With r2SCAN+rVV10, we obtain for cubic Fr2LiEuAt6 (Fm-3m) a calculated bandgap energy of 0.00 eV. With r2SCAN+SOC, we obtain for tetragonal RhPt2Al3 (110) (P4/mmm) (4.1 Å slab) a mean density of states in a window of roughly ±0.2 eV centred on E_F of 0.529 states/eV per atom. With r2SCAN, we obtain for the Mössbauer hyperfine parameters of 121Sb in orthorhombic Hf7Sb2As2 (Imm2) a mean IS (vs. InSb) of 2.09 mm/s. Calculations on Ti13Si3 (Pmm2) with r2SCAN yield an E_f of -0.33 eV/atom. Calculations on monoclinic SnNb2O6 (C2/c) (uniaxial [100] strain of -3.6%) with HSE12 yield a calculated smallest direct gap of 2.837 eV. With HSE06, we obtain for cubic TiCoPtGa (F-43m) a calculated single-spin-channel band gap of 0.92 eV. Calculations on triclinic Hg3OCl2 (P-1) with r2SCAN+rVV10 yield a hull distance of 65 meV per atom, a cohesive energy per atom of 1.86 eV/atom, a volumetric mass density of 7.50 g/cm^3 and a formation energy E_f calculated with spin–orbit coupling (SOC) of -0.579 eV/atom. With AM05, we obtain for tetragonal TaTiMo3 (I4mm) an E_f of -0.14 eV/atom.